[r2SCAN+rVV10] Cd(OH)Cl [P63mc]: phonon cut-off frequency ν_max = 3719 cm^-1, mean phonon frequency = 581 cm^-1, Debye temperature θ_D from the average phonon frequency = 1115 K, maximum phonon gap = 2907 cm^-1, ZPE = 108.1 meV/atom, c_v at 298 K = 0.450 kJ/(kg K)